Simulation summary

| Compound | Space group | Functional | Result |
|---|---|---|---|
| TlZrTe2 | P3m1 | r2SCAN | volume of the conventional unit cell (4 atoms) 133.6 Å³ |
| Eu2CBi | Cc | r2SCAN+rVV10 | volume of the conventional unit cell 855.0 Å³; number of atoms in the cell 32; volume per atom 26.72 Å³ |
| ordered Hf0.5Zr0.5SSe | Cm | r2SCAN+D3(BJ) | volume of the conventional unit cell 576.4 Å³; number of atoms in the cell 24; volume per atom 24.02 Å³ |
| GaAl3O6 | Pmma | HSE06 | volume of the conventional unit cell 768.8 Å³; number of formula units Z 8; volume per atom 9.610 Å³ |
| RhAl3 | Pm-3m | r2SCAN | volume of the conventional unit cell 57.21 Å³; number of atoms in the cell 4 |
| ordered Ba0.5Sr0.5TiO3 | Pm | MACE-MPA-0 (machine-learned potential) | volume of the conventional unit cell (10 atoms) 129.1 Å³ |
| Nb2MoO8 | Cmm2 | r2SCAN | volume of the conventional unit cell (Z = 2) 308.0 Å³ |
| C4H12N2O6V2 | P21/c | r2SCAN+U+rVV10 | volume of the conventional unit cell 455.0 Å³; number of atoms in the cell 52 |